First-principles data

At the r2SCAN+rVV10 level, Ba2AuS (Pmmn) shows a plasma frequency of 2.52 eV, a root-mean-square Fermi velocity of 4.04 ×10⁵ m/s, a product of electrical resistivity ρ and carrier mean free path λ of 32.4 ×10⁻¹⁶ Ω m², a minimum plasma energy ħω_p of 1.51 eV, a largest intraband plasma frequency of 3.55 eV and a best-axis ρλ of 17.0 ×10⁻¹⁶ Ω m².
At the r²SCAN level, VCr₂Pd₉ (#123) shows a plasma frequency of 3.10 eV, a root-mean-square Fermi velocity of 2.31 ×10⁵ m/s, a product of electrical resistivity ρ and carrier mean free path λ of 13.3 ×10⁻¹⁶ Ω m², a minimum plasma energy ħω_p of 2.06 eV, a largest intraband plasma frequency of 3.51 eV and a best-axis ρλ of 10.8 ×10⁻¹⁶ Ω m².
At the r²SCAN level, MgIn₂Sn₅ (#44) shows a plasma frequency of 7.30 eV, a root-mean-square Fermi velocity of 10.4 ×10⁵ m/s, a product of electrical resistivity ρ and carrier mean free path λ of 10.2 ×10⁻¹⁶ Ω m², a minimum plasma energy ħω_p of 7.25 eV, a largest intraband plasma frequency of 7.36 eV and a best-axis ρλ of 9.96 ×10⁻¹⁶ Ω m².
At the r²SCAN level, ScZr₂Ni₄Ge₂Si₂ (#71) shows a plasma frequency of 2.35 eV, a root-mean-square Fermi velocity of 2.18 ×10⁵ m/s, a product of electrical resistivity ρ and carrier mean free path λ of 25.3 ×10⁻¹⁶ Ω m², a minimum plasma energy ħω_p of 1.47 eV, a largest intraband plasma frequency of 2.91 eV and a best-axis ρλ of 16.0 ×10⁻¹⁶ Ω m².
At the r²SCAN level, HfPd₂Cu (#59) shows a plasma frequency of 5.11 eV, a root-mean-square Fermi velocity of 6.26 ×10⁵ m/s, a product of electrical resistivity ρ and carrier mean free path λ of 12.6 ×10⁻¹⁶ Ω m², a minimum plasma energy ħω_p of 4.13 eV, a largest intraband plasma frequency of 5.71 eV and a best-axis ρλ of 10.5 ×10⁻¹⁶ Ω m².
At the r²SCAN level, Ca₂Ni₄InAs₃ (#115) shows a plasma frequency of 4.37 eV, a root-mean-square Fermi velocity of 4.50 ×10⁵ m/s, a product of electrical resistivity ρ and carrier mean free path λ of 11.9 ×10⁻¹⁶ Ω m², a minimum plasma energy ħω_p of 4.05 eV, a largest intraband plasma frequency of 4.53 eV and a best-axis ρλ of 10.9 ×10⁻¹⁶ Ω m².
According to r²SCAN, ScCuSi (#186) has a plasma frequency of 1.83 eV, a root-mean-square Fermi velocity of 4.01 ×10⁵ m/s, a product of electrical resistivity ρ and carrier mean free path λ of 65.9 ×10⁻¹⁶ Ω m², a minimum plasma energy ħω_p of 1.18 eV, a largest intraband plasma frequency of 2.08 eV and a best-axis ρλ of 52.5 ×10⁻¹⁶ Ω m².
At the r²SCAN level, Ba₂Ag₂In (#127) shows a plasma frequency of 3.61 eV, a root-mean-square Fermi velocity of 4.59 ×10⁵ m/s, a product of electrical resistivity ρ and carrier mean free path λ of 19.3 ×10⁻¹⁶ Ω m², a minimum plasma energy ħω_p of 3.60 eV, a largest intraband plasma frequency of 3.63 eV and a best-axis ρλ of 18.7 ×10⁻¹⁶ Ω m².
According to r2SCAN+rVV10, Ba₆AuN (#162) has a plasma frequency of 1.80 eV, a root-mean-square Fermi velocity of 2.40 ×10⁵ m/s, a product of electrical resistivity ρ and carrier mean free path λ of 40.1 ×10⁻¹⁶ Ω m², a minimum plasma energy ħω_p of 1.52 eV, a largest intraband plasma frequency of 2.26 eV and a best-axis ρλ of 28.3 ×10⁻¹⁶ Ω m².
At the r²SCAN level, La3CoGa3Sn2 (P-62m) shows a plasma frequency of 2.48 eV, a root-mean-square Fermi velocity of 3.71 ×10⁵ m/s, a product of electrical resistivity ρ and carrier mean free path λ of 32.2 ×10⁻¹⁶ Ω m², a minimum plasma energy ħω_p of 2.42 eV, a largest intraband plasma frequency of 2.59 eV and a best-axis ρλ of 28.3 ×10⁻¹⁶ Ω m².
According to r²SCAN, LaMg₂AuGe (#107) has a plasma frequency of 3.38 eV, a root-mean-square Fermi velocity of 5.80 ×10⁵ m/s, a product of electrical resistivity ρ and carrier mean free path λ of 25.9 ×10⁻¹⁶ Ω m², a minimum plasma energy ħω_p of 1.62 eV, a largest intraband plasma frequency of 3.98 eV and a best-axis ρλ of 19.0 ×10⁻¹⁶ Ω m².
According to r²SCAN, Cu₂Cr₃TiS₈ (#166) has a plasma frequency of 1.66 eV, a root-mean-square Fermi velocity of 2.19 ×10⁵ m/s, a product of electrical resistivity ρ and carrier mean free path λ of 42.2 ×10⁻¹⁶ Ω m², a minimum plasma energy ħω_p of 1.56 eV, a largest intraband plasma frequency of 1.71 eV and a best-axis ρλ of 38.5 ×10⁻¹⁶ Ω m².
At the r²SCAN level, Sc₃Sb₂O₂ (#12) shows a plasma frequency of 3.11 eV, a root-mean-square Fermi velocity of 7.03 ×10⁵ m/s, a product of electrical resistivity ρ and carrier mean free path λ of 36.5 ×10⁻¹⁶ Ω m², a minimum plasma energy ħω_p of 0.43 eV, a largest intraband plasma frequency of 5.33 eV and a best-axis ρλ of 12.5 ×10⁻¹⁶ Ω m².
At the r²SCAN level, Y₂Au₃Ga₄Al (#115) shows a plasma frequency of 4.93 eV, a root-mean-square Fermi velocity of 7.22 ×10⁵ m/s, a product of electrical resistivity ρ and carrier mean free path λ of 15.7 ×10⁻¹⁶ Ω m², a minimum plasma energy ħω_p of 4.05 eV, a largest intraband plasma frequency of 5.32 eV and a best-axis ρλ of 14.1 ×10⁻¹⁶ Ω m².
According to r²SCAN, La₂AgGa₁₀ (#139) has a plasma frequency of 4.50 eV, a root-mean-square Fermi velocity of 7.65 ×10⁵ m/s, a product of electrical resistivity ρ and carrier mean free path λ of 20.4 ×10⁻¹⁶ Ω m², a minimum plasma energy ħω_p of 1.94 eV, a largest intraband plasma frequency of 5.33 eV and a best-axis ρλ of 14.7 ×10⁻¹⁶ Ω m².
According to r²SCAN, C15 SrRh₂ has a plasma frequency of 4.38 eV, a root-mean-square Fermi velocity of 4.18 ×10⁵ m/s, a product of electrical resistivity ρ and carrier mean free path λ of 13.3 ×10⁻¹⁶ Ω m² and a charge-current spin polarization P_j of 38 %.